DFT results

We ran GGA-PBEsol on orthorhombic RuCrO4 in Cmmm and found that its unit cell volume is 117.5 Å³ and its number of atoms in the cell is 12. We ran GGA-PBEsol on hexagonal Mo2Zn2C in P6_3/mmc and found that its unit cell volume is 141.8 Å³ and its number of formula units Z is 2.